Simulation summary

Compound, Space group, Method, Result
C15H11NO4, P-1, r²SCAN+rVV10, elastic constant (C24) 6.5 GPa; elastic constant (C25) 0.3 GPa; elastic constant (C26) 2.1 GPa; elastic constant (C34) 3.5 GPa; elastic constant (C35) 4.8 GPa; elastic constant (C36) 1.1 GPa
Ni5Sr, P6/mmm, r²SCAN, elastic constant (C11) 181 GPa; elastic constant (C12) 86.3 GPa; elastic constant (C13) 90.2 GPa; elastic constant (C33) 257 GPa; elastic constant (C44) 70.5 GPa
AgGaSTe, Cc, r²SCAN+rVV10, elastic constant (C11) 84.0 GPa; elastic constant (C12) 39.9 GPa; elastic constant (C13) 49.7 GPa; elastic constant (C22) 87.0 GPa; elastic constant (C23) 52.6 GPa; elastic constant (C33) 68.4 GPa
Ca2P2S6, P21/c, r²SCAN, elastic constant (C46) 1.3 GPa
SrCa5Pd6, Immm, r²SCAN, elastic constant (C44) 23.5 GPa; elastic constant (C55) 19.6 GPa; elastic constant (C66) 23.9 GPa
AgGaS3Zn, Cm, r²SCAN, elastic constant (C44) 32.5 GPa; elastic constant (C55) 27.5 GPa; elastic constant (C66) 17.4 GPa; elastic constant (C15) 0.1 GPa; elastic constant (C25) -7.0 GPa; elastic constant (C35) 11.8 GPa
Rh4Sn3Bi, Pm, r²SCAN, elastic constant (C46) -1.7 GPa
Ga5Ru6V, Immm, r²SCAN, elastic constant (C44) 118 GPa; elastic constant (C55) 91.0 GPa; elastic constant (C66) 118 GPa
Ag2SiS3, Cmc21, r²SCAN, elastic constant (C11) 61.6 GPa; elastic constant (C12) 51.6 GPa; elastic constant (C13) 38.1 GPa; elastic constant (C22) 92.1 GPa; elastic constant (C23) 55.4 GPa; elastic constant (C33) 92.0 GPa
Cr8V, I4/mmm, r²SCAN, elastic constant (C11) 293 GPa; elastic constant (C12) 25.5 GPa; elastic constant (C13) 28.8 GPa; elastic constant (C33) 305 GPa; elastic constant (C44) 92.1 GPa; elastic constant (C66) 80.0 GPa
CFeO5, P1, r²SCAN+U+rVV10, elastic constant (C24) 2.1 GPa; elastic constant (C25) 5.1 GPa; elastic constant (C26) 10.8 GPa; elastic constant (C34) 4.6 GPa; elastic constant (C35) -1.4 GPa; elastic constant (C36) 1.6 GPa
CuSnF6, P-1, r²SCAN, elastic constant (C44) 32.8 GPa; elastic constant (C55) 33.3 GPa; elastic constant (C66) 24.8 GPa; elastic constant (C14) 17.2 GPa; elastic constant (C15) 2.2 GPa; elastic constant (C16) 5.6 GPa